How well do first-principles methods describe Pu (Fddd)?

### Band gap
| source | value | notes |
|---|---|---|
| TASK | 0.00 eV | calculated |
| r²SCAN+SOC | 0.00 eV | calculated |
| r²SCAN | 0.00 eV | calculated |
| MS-B86bl | 0.00 eV | calculated |
| HSE | 0.00 eV | calculated |
| TM | 0.00 eV | calculated |
| optB86b-vdW | 0.00 eV | calculated |
| v2-sregTM | 0.00 eV | calculated |
| GGA-PBEsol | 0.00 eV | calculated |
| DFT-LDA | 0.00 eV | calculated |
| revTPSS | 0.00 eV | calculated |
| experiment | 0 eV | γ, orthorhombic, metallic, no gap |

### Density
| source | value | notes |
|---|---|---|
| r²SCAN | 23.45 g/cm³ | calculated |
| experiment | 17.15 g/cm³ | γ, orthorhombic |
| experiment | 17.14 g/cm³ | γ, high-temperature phase |
| experiment | 17.1 g/cm³ | γ (face-centred orthorhombic), phase stable at 200-310 C |